DFT results

As1 Ga1 In1 P1 (R3m) by PBE+D3(BJ) => volume of the conventional unit cell (hexagonal axes) 293.5 Å³, number of formula units Z 3
Pt1 Sb4 Zr2 (C2/m) by r2SCAN+rVV10 => unit cell volume 326.6 Å³, number of formula units Z 2
Rh2 Sb1 (Pnma) by DFT (r2SCAN) => unit cell volume 193.3 Å³, number of atoms in the cell 12, volume per atom 16.11 Å³
Hg4 S1 Se3 (P3m1) by DFT (r2SCAN) (remark: doubtful: two programs disagree under PBEsol) => volume of the conventional unit cell 229.5 Å³, number of formula units Z 1
Co1 Ga3 Ti2 (P4/mmm) by DFT (r2SCAN) => conventional cell volume 85.25 Å³, number of atoms in the cell 6
Ba3 Cr4 O12 Sr1 (Pmmm) by PBE+U => volume of the unit cell 247.2 Å³, number of formula units Z 1
Al2 Br5 I1 Sn1 (P1) by rev-vdW-DF2 => cell volume V (Z = 1) 306.0 Å³
Li2NbBiO6 (R-3) by DFT (PBEsol) => conventional cell volume (hexagonal axes, 30 atoms) 336.6 Å³